Calculated properties

* Ge2P3RbSi [Pmc21]: r2SCAN+rVV10 nearest-neighbour Si–P distance 2.28 Å, nearest-neighbour Ge–P distance 2.31 Å, nearest-neighbour Rb–P distance 3.38 Å
* H3ISr2 [P-3m1]: r2SCAN nearest-neighbour Sr–H distance 2.46 Å, shortest H–H distance 2.68 Å, nearest-neighbour Sr–I distance 3.47 Å
* K2PaSe3 [C2/m]: r2SCAN+rVV10 nearest-neighbour Pa–Se distance 2.89 Å, nearest-neighbour K–Se distance 3.15 Å
* NTi2Zn MAX phase: r2SCAN nearest-neighbour Ti–N distance 2.07 Å, nearest-neighbour Ti–Zn distance 2.80 Å
* AlFr3Ge2O7 [C2/c]: r2SCAN nearest-neighbour Ge–O distance 1.71 Å, nearest-neighbour Al–O distance 1.75 Å, nearest-neighbour Fr–O distance 3.01 Å
* LaAu3In7 [R-3c]: r2SCAN nearest-neighbour Au–In distance 2.79 Å, nearest-neighbour La–In distance 3.56 Å
* As4Ba2Cu3Mg [P-4m2]: r2SCAN nearest-neighbour Cu–As distance 2.52 Å, nearest-neighbour Mg–As distance 2.67 Å, nearest-neighbour Ba–As distance 3.37 Å
* Ca2Pt4Si3Ti [P-4m2]: r2SCAN nearest-neighbour Pt–Si distance 2.39 Å, nearest-neighbour Ti–Pt distance 2.54 Å, nearest-neighbour Ca–Si distance 3.11 Å
* HfN3Ti2 [Immm]: r2SCAN nearest-neighbour Ti–N distance 2.12 Å, nearest-neighbour Hf–N distance 2.17 Å
* In3Sn4Te8 [C2/m]: r2SCAN+rVV10 nearest-neighbour In–Te distance 3.05 Å, nearest-neighbour Sn–Te distance 3.07 Å
* Bi4O12Ti3 [C2/m]: r2SCAN nearest-neighbour Ti–O distance 1.77 Å, nearest-neighbour Bi–O distance 2.19 Å
* LaPdZn [Pnma]: r2SCAN nearest-neighbour Pd–Zn distance 2.69 Å, nearest-neighbour La–Pd distance 2.96 Å
* LiRbTe3Ti [P21/m]: r2SCAN+rVV10 nearest-neighbour Li–Te distance 2.70 Å, nearest-neighbour Ti–Te distance 2.72 Å, nearest-neighbour Rb–Te distance 3.59 Å
* F6KRbRh [P3m1]: r2SCAN nearest-neighbour Rh–F distance 1.92 Å, nearest-neighbour Rb–F distance 2.88 Å, nearest-neighbour K–F distance 2.89 Å
* C11H18N2O2 [P-1]: r2SCAN+rVV10 nearest-neighbour H–N distance 1.03 Å, nearest-neighbour C–H distance 1.09 Å, nearest-neighbour C–O distance 1.24 Å, nearest-neighbour C–N distance 1.34 Å, shortest C–C distance 1.51 Å
* Sr5Ag [P4/mmm]: r2SCAN nearest-neighbour Sr–Ag distance 3.42 Å, shortest Sr–Sr distance 3.72 Å